trigonal PbMgIn₄Te₄I₄ (P3m1, no. 156) by r²SCAN+rVV10 → total magnetic moment 0.00 μB/formula unit
monoclinic Ni₃Pt₄Zn₂ (C2/m, no. 12) by DFT (r2SCAN) → total magnetic moment 2.73 μB/formula unit
cubic Hg₃BeSe₄ (P4̄3m, no. 215) by r²SCAN+rVV10 → total magnetic moment 0.00 μB/formula unit
rhombohedral Cd(N₃)₂ (R3̄m, no. 166) by DFT (r2SCAN) → total magnetic moment 0.00 μB/formula unit
cobaltite (CoAsS) by DFT (PBE) → total magnetic moment 0.00 μB/formula unit
monoclinic KBiFe₂O₅ (C2/c, no. 15) by r²SCAN+U → total magnetic moment 0.00 μB/formula unit
Sr2SnRuO6 (P4/mmm) by DFT (PBE) (remark: another spin order may be lower) → total magnetic moment 2.04 μB/formula unit
cubic YTh₃As₄ (Pm3̄m, no. 221) by DFT (r2SCAN) → total magnetic moment 0.00 μB/formula unit